Calculated properties

Co4Zn9 in I-43m / PBEsol, quasi-harmonic to first order / mean linear thermal expansion at 300 K by PBEsol 14.7 10⁻⁶/K / mean linear thermal expansion from 300 to 1000 K by PBEsol 15.3 10⁻⁶/K / mean Grüneisen parameter at 300 K by PBEsol 1.70 / thermal pressure coefficient at 300 K by PBEsol 5.28 MPa/K